Computed values

| formula | symmetry | functional | volume per atom [Å³ per atom] |
|---|---|---|---|
| TcSb | P213, cubic | r²SCAN | 18.1 |
| CuCaTeF | P4/nmm, tetragonal | LAK | 19.5 |
| NbAsO4 | Pnna, orthorhombic | HSE06 | 13.4 |
| HfSe3 | P21/m | rev-vdW-DF2 | 23.4 |
| Ba2SeCl2 | P-3m1, trigonal | r2SCAN+rVV10 | 33.7 |
| Ni4NbTi5 | P4/mmm, tetragonal | r²SCAN | 14.3 |
| Na2PdS2 | Immm | r2SCAN+D3(BJ) | 19.1 |
| Y2Ir3Zn | R-3m | r2SCAN+SOC | 17.7 |